r2SCAN+rVV10 gives amorphous Si49Al34Mg17 oxide (remark: a learned potential made the glass; this method failed its lab check; its conductivities tend to be low) an Allen-Feldman thermal conductivity at 600 K of 1.29 W/m·K. r2SCAN + spin-orbit coupling gives CB electrons in MgSiO3 post-perovskite in Cmcm a Seebeck coefficient at 900 K and a carrier concentration of 1e+18 cm⁻³ of -520 uV/K, a Seebeck coefficient at 900 K and a carrier concentration of 1e+19 cm⁻³ of -324 uV/K and a Seebeck coefficient at 900 K and a carrier concentration of 1e+20 cm⁻³ of -145 uV/K. r2SCAN+U gives CaMo(BO3)2 in C2/c a ratio of bulk modulus to shear modulus of 2.48, a longitudinal sound velocity of 6.97 km s⁻¹, a transverse sound velocity of 3.57 km s⁻¹, a mean acoustic wave velocity of 4.00 km s⁻¹, a T_Debye of 534 K and a minimum lattice thermal conductivity of 1.6 W/m·K. HSE predicts that interstitial oxygen segregated at the ScSi(010)/Si(001) interface (1.69×10¹⁴ per cm²) (remark: the Fermi level reaches a band edge; an idealized interface; the same calculation in r2SCAN failed its lab check) has a Φ_Bn of 0.04 eV and a valence-band Schottky barrier of 1.11 eV. r2SCAN+rVV10 gives VO(AsO4) in P21/c a 1D u_rms(V) at 0 K of 0.040 Å, a 1D u_rms(As) at 0 K of 0.036 Å and a 1D u_rms(O) at 0 K of 0.059 Å. r²SCAN predicts that AlGaNP in P1 (+2.25% uniaxial strain along [100]) has a unit-cell parameter a of 6.163 Å, a unit cell dimension b of 6.034 Å, a c-axis length of 6.163 Å, a density ρ of 3.808 g cm⁻³, a mean distance to the closest neighbouring atom of 2.051 Å and a shortest P nearest-neighbour distance of 2.250 Å. r2SCAN + spin-orbit coupling gives CB electrons in Cd3ZnTe4 in I-42m a Seebeck coefficient at 900 K and a carrier concentration of 1e+18 cm⁻³ of -348 uV/K and a Seebeck coefficient at 900 K and a carrier concentration of 1e+19 cm⁻³ of -169 uV/K. DSH predicts that Li2O in Fm-3m (+3% uniaxial strain along [001]) has a calculated lowest direct band-gap energy E_dir of 9.088 eV. HSE predicts that CuZn2InSe4 in I-4 has a calculated band-gap energy of 1.44 eV. HSE12s predicts that Y2ZnAl in P4/mmm has a volume per atom of 23.4 A^3/atom. HSE predicts that Cs2Yb2SbP in P4mm has a calculated band-gap energy of 1.59 eV. r2SCAN + spin-orbit coupling gives Nb2Te6I in P21/c a valence-band spin-splitting energy of 0.00 meV, a spin-splitting parameter α of the valence band of 0.00 eV Å, a conduction-band spin splitting Δ_c of 0.00 meV and a conduction band spin splitting parameter α_c of 0.00 eV Å. r²SCAN predicts that Sr3YRhO6 in R-3c (at 600 K) has a 50% thermal conductivity accumulation frequency at 100 nm grain size of 85 cm⁻¹ and a 90% thermal conductivity accumulation frequency at 100 nm grain size of 245 cm⁻¹. r2SCAN and r2SCAN+rVV10 predicts that CdIn2Se4 in P-42m (remark: signs depend on the cell's orientation) has a 63 component of the linear electro-optic tensor r of -4.33 pm/V and a 41 component of the linear electro-optic tensor r of -3.98 pm/V. r²SCAN gives Y2RhIrSi4 in Amm2 an average Bader volume per Y atom of 15.2 Å^3, an average Bader volume per Rh atom of 21.7 Å^3, an average Bader volume per Ir atom of 25.9 Å^3 and an average Bader volume per Si atom of 16.1 Å^3. r2SCAN + spin-orbit coupling predicts that pavonite (AgBi3S5) (remark: The undoped crystal's own electrons and holes change the coefficient by 10 μV/K or more up to 10¹⁹ per cm³ at 600 K and up to 10²⁰ at 900 K, and the second set's often at heavier doping and lower temperature too. Those values, of which some even have their sign reversed, hang on the gap, and on giving electrons and holes the same relaxation time. r2SCAN usually makes a gap too narrow) has an undoped conductivity-to-relaxation-time ratio in the third most conductive principal direction at 300 K of 0.00060 ×10¹⁸ per Ω m s, an undoped conductivity-to-relaxation-time ratio in the third most conductive principal direction at 600 K of 0.033 ×10¹⁸ per Ω m s and an undoped conductivity-to-relaxation-time ratio in the third most conductive principal direction at 900 K of 0.16 ×10¹⁸ per Ω m s.